Calculated properties

PBEsol gives orthorhombic HoCuAl2 (Cmcm) a mass density of 6.72 g/cm3 and a density of states at the Fermi level of 0.33 per eV per atom.

r2SCAN predicts that hexagonal Ni2AsSe (P-6m2) has a mass density of 7.67 g/cm3, a cohesive energy (E_coh) of 3.95 eV atom⁻¹ and a density of states at the Fermi level of 0.64 per eV per atom.

r2SCAN predicts that orthorhombic TlVO2(TeO3) (Pna21) has a mass density of 6.18 g/cm3, an energy above the convex hull of competing phases of -11 meV atom⁻¹ and a cohesive energy (E_coh) of 4.63 eV atom⁻¹. Experimentally, it has a density of 6.103 g/cm³ (single crystal, calculated from X-ray cell, X-ray diffraction).

r2SCAN gives trigonal ScZr2H5 (P3m1) a mass density of 4.76 g/cm3, a cohesive energy (E_coh) of 3.98 eV atom⁻¹ and a density of states at the Fermi level of 0.27 per eV per atom.

r2SCAN+rVV10 predicts that Te3SeO8 (P21) has a mass density of 5.72 g/cm3, an energy above the convex hull of competing phases of 16 meV atom⁻¹ and a cohesive energy (E_coh) of 3.78 eV atom⁻¹.

r2SCAN+rVV10 predicts that triclinic Si2O3(OH)2·3H2O (P1) has a mass density of 1.65 g/cm3, an energy above the convex hull of competing phases of 34 meV atom⁻¹ and a cohesive energy (E_coh) of 4.54 eV atom⁻¹.

r2SCAN predicts that trigonal KAu2Zn2 (P-3m1) has a mass density of 7.38 g/cm3, a cohesive energy (E_coh) of 2.26 eV atom⁻¹ and a density of states at the Fermi level of 0.31 per eV per atom.

PBEsol predicts that B2AlN3 (Imm2) has a mass density of 3.461 g/cm3, an average distance from each atom to its closest neighbor of 1.614 Å, a cell length a of 2.716 Å, a lattice parameter b of 8.175 Å, a cell parameter along the c axis of 3.916 Å and an average of the 4 shortest interatomic distances from the B site of 1.602 Å.

PBE gives hexagonal CrCoGe (P63/mmc) a mass density of 8.12 g/cm3, an energy above the convex hull of competing phases of 25 meV atom⁻¹, a cohesive energy (E_coh) of 4.41 eV atom⁻¹ and a density of states at the Fermi level of 0.87 per eV per atom.

r2SCAN+U+rVV10 gives monoclinic V2MoCl7 (Cc) a mass density of 3.35 g/cm3 and an energy above the convex hull of competing phases of 61 meV atom⁻¹.

r2SCAN+U predicts that trigonal Fe13Mo3O24 (P-3m1) has a mass density of 5.18 g/cm3 and an energy above the convex hull of competing phases of 57 meV atom⁻¹.

r2SCAN predicts that hexagonal Ti3Ni3Si2B (P-62m) has a mass density of 5.90 g/cm3, an energy above the convex hull of competing phases of 126 meV atom⁻¹, a cohesive energy (E_coh) of 5.55 eV atom⁻¹ and a density of states at the Fermi level of 0.35 per eV per atom.

r2SCAN predicts that NaPb2GdTe4 (I4/mmm) has a mass density of 6.83 g/cm3, an energy above the convex hull of competing phases of 28 meV atom⁻¹ and a cohesive energy (E_coh) of 3.48 eV atom⁻¹.

rev-vdW-DF2 predicts that hexagonal Li3Pd2Pt (P-6m2) has a mass density of 8.62 g/cm3 and a density of states at the Fermi level of 0.31 per eV per atom.

PBEsol gives tetragonal BaFe2HfO6 (P4/mmm) a mass density of 8.307 g/cm3, an average distance from each atom to its closest neighbor of 2.008 Å, a cell length a of 3.746 Å, a cell parameter along the c axis of 7.458 Å and an average of the 12 shortest interatomic distances from the Hf site of 2.485 Å.

PBE0 predicts that monoclinic LiFe2CrO4 (C2) has a mass density of 5.24 g/cm3.

r2SCAN+U predicts that rhombohedral Sc2O3 (R-3c) has a mass density of 3.92 g/cm3. In experiments on Sc2O3 (Ia-3), the density is 3.86 g/cm³ (calculated theoretical (pore-free) density).

r2SCAN+U gives tetragonal KCr2OF5 (P4/mmm) a mass density of 3.62 g/cm3 and an energy above the convex hull of competing phases of 118 meV atom⁻¹.

r2SCAN predicts that monoclinic InRh3V4O16 (P2/m) has a mass density of 4.95 g/cm3 and a cohesive energy (E_coh) of 5.41 eV atom⁻¹.

r2SCAN+rVV10 predicts that BiTeCl (Pnma) has a mass density of 6.79 g/cm3 and a cohesive energy (E_coh) of 2.76 eV atom⁻¹.

PBE gives orthorhombic HfSeS (Pnma) a mass density of 6.54 g/cm3, an energy above the convex hull of competing phases of 63 meV atom⁻¹ and a cohesive energy (E_coh) of 5.43 eV atom⁻¹.

r2SCAN gives orthorhombic Ag5Fe3In2S10 (Pmm2) a mass density of 4.69 g/cm3, an energy above the convex hull of competing phases of 32 meV atom⁻¹ and a cohesive energy (E_coh) of 3.60 eV atom⁻¹.

r2SCAN+rVV10 predicts that rhombohedral GaGeS3 (R-3) has a mass density of 3.92 g/cm3 and a cohesive energy (E_coh) of 3.76 eV atom⁻¹.

PBEsol gives B1 BaTe (-0.75% axial strain in the [001] direction) a mass density of 5.289 g/cm3, an average distance from each atom to its closest neighbor of 3.445 Å, a d_min(Ba–first shell) of 3.445 Å, a maximum first-shell Ba–neighbour separation r_max of 3.474 Å and an average transverse strain of 0.077 %. When unstrained BaTe (Fm-3m) is measured, the density is 5.13 g/cm³ (298 K).